{"formula": "Lu2Ba2S5", "sg": "No. 46", "xc": "SevenNet-0 (machine-learned potential)", "volume [Å³/atom]": 29.9}
{"formula": "CoAg2Ge2Te5", "sg": "No. 8", "xc": "r²SCAN+rVV10", "density [g/cm³]": 6.82, "energy above competing phases [meV/atom]": 26, "cohesive energy [eV/atom]": 3.28, "states at Fermi level [per eV per atom]": 0.27}
{"formula": "FeNiO3", "sg": "No. 146", "xc": "r²SCAN+U and HSE06", "electronic permittivity": 9.72, "ionic permittivity": 6.75, "refractive index": 3.12, "birefringence": 0.146, "reflectance below the gap": 0.264, "electronic polarisability [Å³ per formula unit]": 8.60}
{"formula": "ZrAuIn", "sg": "F-43m", "xc": "HSEsol", "lowest optical phonon at the zone centre (negative if imaginary) [cm⁻¹]": 161.5}
{"formula": "MnGaAlO4", "sg": "Cmcm", "xc": "TM", "remark": "not the ground state", "computed gap between filled and empty levels [eV]": 0.000}
{"formula": "Y6NiPd", "sg": "Pmc21", "xc": "r²SCAN", "nearest neighbours (Y–Ni) [Å]": 2.73, "nearest neighbours (Y–Pd) [Å]": 2.79}
{"formula": "Bi2SrO6", "sg": "No. 193", "case": "negative charge carriers (e⁻)", "xc": "r²SCAN + SOC", "Seebeck coefficient at 600 K (doping 1e+18 per cm³) [μV/K]": -482, "Seebeck coefficient at 600 K (doping 1e+19 per cm³) [μV/K]": -287, "Seebeck coefficient at 600 K (doping 1e+20 per cm³) [μV/K]": -120}
{"formula": "SnMoW", "sg": "No. 139", "xc": "r²SCAN", "resistivity times mean free path along worst axis [×10⁻¹⁶ Ω m²]": 217}
{"formula": "CuIrLa2", "sg": "No. 123", "xc": "r²SCAN", "nearest neighbours (La–Ir) [Å]": 3.09, "nearest neighbours (La–Cu) [Å]": 3.19}
{"formula": "P41212 SiO2(100) on P4mm BaTiO3(110)", "xc": "r²SCAN+rVV10", "shortest distance across [Å]": 1.60}
{"formula": "Zn4CuPt", "sg": "No. 12", "xc": "r²SCAN", "bulk modulus [GPa]": 139}
{"formula": "CdAg2GeSe4", "sg": "No. 7", "xc": "r²SCAN+rVV10", "density [g/cm³]": 5.73, "energy above competing phases [meV/atom]": 7, "cohesive energy [eV/atom]": 3.17}
{"formula": "I4/mmm TaNi2(110)/P-3m1 PtTe2(0001)", "xc": "r²SCAN+rVV10", "work of separation [J/m²]": 1.89, "shortest distance across [Å]": 2.41, "contact potential [eV]": 0.36}
{"formula": "HgTl8S4", "sg": "No. 166", "xc": "r²SCAN+rVV10", "interband ε2 (3 eV)": 13, "interband ε2 (5 eV)": 6.0}
{"formula": "MgCN2", "sg": "No. 194", "case": "interstitial nitrogen", "xc": "HSE06", "transition level above valence band (-2/-3) [eV]": 3.94, "transition level below conduction band (-2/-3) [eV]": 1.03}
{"formula": "ordered PbSe0.8Te0.2", "sg": "No. 71", "xc": "PET-OMat-S (machine-learned potential)", "shear modulus (Hill average) [GPa]": 20.86, "Young's modulus (Hill average) [GPa]": 53.81, "Poisson's ratio (Hill average)": 0.290, "longitudinal speed of sound in a polycrystal [km/s]": 2.987, "transverse speed of sound in a polycrystal [km/s]": 1.625, "elastic Debye temperature [K]": 171.6}